DFT results

formula & space group & case & method & remark & result \\
\hline
monoclinic CdI$_4$Nb & C2/m & using the VCdI$_4$ cell parameters & vdW-DF2 & - & density of states within about 0.2 eV of the Fermi energy 1.285 states/eV per atom \\
CaCuCrS3 & P21/m & - & r2SCAN & - & energy above the convex hull 61 meV per atom; cohesive energy 4.33 eV atom⁻¹; density 3.89 g/cc \\
orthorhombic B$_2$C$_2$Mg & Pnnm & - & r2SCAN shifted to the HSE06 gap & - & computed excess of the optical onset over the energy gap 0.39 eV; direct optical absorption onset E$_{onset}$ at 10 μm⁻¹ 3.03 eV; direct-transition absorption coefficient α(589 nm) 0.00 per μm; ideal solar conversion efficiency of a 0.5 micron thick PV cell without phonon-assisted absorption 8.1 % \\
monoclinic O$_6$PrSbSr$_2$ & P2$_1$/c & for T = 600 K & r2SCAN & - & lattice thermal conductivity along the a axis 1.5 W m⁻¹ K⁻¹; κ$_{lat}$ (b axis) 1.4 W m⁻¹ K⁻¹; LTC along the c-axis 1.4 W m⁻¹ K⁻¹ \\
Ba2WO3F4 & Cc & holes & r2SCAN + spin-orbit coupling & The holes are so heavy that they may hop rather than move in bands, which the calculation assumes & Seebeck coefficient α for a doping density of 1e+18/cm³ at 600 K 823 uV/K; Seebeck coefficient α for a doping density of 1e+19/cm³ at 600 K 625 uV/K; Seebeck coefficient α for a doping density of 1e+20/cm³ at 600 K 426 uV/K; Seebeck coefficient α for a doping density of 1e+21/cm³ at 600 K 226 uV/K \\
monoclinic Al$_5$NbRu$_6$ & C2/m & substitutional Pb impurity at the Al site (site 3 of 3), 1 of 10 replaced & MS-PBEl & - & density of states within about 0.4 eV of the Fermi energy 0.590 states/eV per atom \\
mangangordonite (MnAl$_2$(PO$_4$)$_2$(OH)$_2$·8H$_2$O) & - & - & r2SCAN+U shifted to the HSE06 gap & - & index of refraction at 589 nm for light polarized 38° from the c-axis 1.55; index of refraction at 51° to the a-axis for a wavelength of 589 nm 1.55; index of refraction at 42° to the a-axis for a wavelength of 589 nm 1.57 \\
tetragonal O$_6$RhSbSn & P4$_2$nm & electrons in the conduction band & HSE06 + spin-orbit coupling & - & Seebeck coefficient α for a doping density of 1e+18/cm³ at 300 K -353 uV/K; Seebeck coefficient α for a doping density of 1e+19/cm³ at 300 K -169 uV/K; Seebeck coefficient α for a doping density of 1e+20/cm³ at 300 K -64 uV/K; Seebeck coefficient α for a doping density of 1e+21/cm³ at 300 K -39 uV/K \\
orthorhombic IrZr$_2$ & Pnma & - & r2SCAN & - & orbital-resolved DOS at E$_F$ for Zr 4d (eV⁻¹ per Zr atom) 0.80; orbital-resolved DOS at E$_F$ for Ir 5d (eV⁻¹ per Ir atom) 0.26 \\
monoclinic AgInO$_8$Se$_2$ & C2/m & - & r2SCAN & - & r2SCAN gap without SOC 1.50 eV \\
Pmmn RuB2(001) on Pbca PdSe2(001) & - & - & r2SCAN+rVV10 & - & minimum atom–atom distance between film and substrate 2.40 Å; interface dipole potential -1.26 eV \\
tetragonal BO$_4$Sb & I4$_1$/amd & - & r2SCAN & - & basal-plane hole effective mass 1.6 mₑ; m*$_h$,∥c 3.6 mₑ \\
rhombohedral AlH$_6$Ni & R$\bar{3}$ & - & PBEsol+DMFT & - & largest local d moment surviving at long times in the paramagnet 0.051 μ_B; largest instantaneous d-electron local moment 0.967 μ_B; mass enhancement factor 1.075 \\
monoclinic Ba$_2$SiO$_4$ (dibarium silicate) & P2$_1$/m & - & r2SCAN & - & electron Fröhlich parameter α$_e$ 2.99; electron polaron binding energy E$_p$ 136 meV; polaron effective mass m*$_p$ (electron) 0.89 mₑ; mean longitudinal optical phonon energy 43 meV \\
triclinic HKP & P1 & uniaxial [100] strain of +3% & CAM-B3LYP & - & computed E$_{gap}$ 5.6 eV \\
pyrochlore scandium pyrosilicate & Fd$\bar{3}$m & at p = 4 GPa & HSE06 & - & lowest zone-center optical phonon frequency (negative if imaginary) 36.11 cm⁻¹ \\
orthorhombic Ca$_2$Ge$_3$Pt & Fmmm & - & r2SCAN & - & imaginary dielectric function ε$_2$ (interband only) at 3 eV 12; imaginary dielectric function ε$_2$ (interband only) at 5 eV 6.0 \\
monoclinic ordered InAs$_{0.8}$P$_{0.2}$ & C2 & - & r2SCAN+rVV10 & - & total magnetic moment per atom 0.0 Bohr magnetons per atom \\
orthorhombic N$_3$Sr$_2$Ta & Cmc2$_1$ & - & r2SCAN & - & total (electronic + ionic) dielectric constant 11 \\
hexagonal Al$_3$Ge$_2$La$_3$Pt & P$\bar{6}$2m & - & r2SCAN & - & imaginary dielectric function ε$_2$ (interband only) at 3 eV 20; imaginary dielectric function ε$_2$ (interband only) at 5 eV 8.4 \\
tetragonal Ag$_2$MgSnTe$_4$ & I$\bar{4}$2m & for T = 300 K & r2SCAN+rVV10 & - & lattice thermal conductivity (k$_L$) 0.99 W m⁻¹ K⁻¹; isotopically pure κ$_{ph}$ 1.0 W m⁻¹ K⁻¹; polycrystalline lattice thermal conductivity (100 nm grain size) 0.71 W m⁻¹ K⁻¹; thermal diffusivity of the lattice 0.82 mm²/s; constant-volume heat capacity 1.21 MJ/(m³ K); heat-capacity-weighted anharmonic phonon linewidth as a percentage of frequency 5.0 \\
LaCoCu2 & R3m & - & PET-OMat-S (machine-learned potential) & - & E$_{form}$ -0.1 eV atom⁻¹ \\
MgCu2Zn & Fm-3m & - & r2SCAN & - & incompressibility 102 GPa \\
orthorhombic B$_3$Fe$_8$Ge$_2$ & Pmmn & - & r2SCAN & - & density of states at the Fermi level 0.46 per eV per atom \\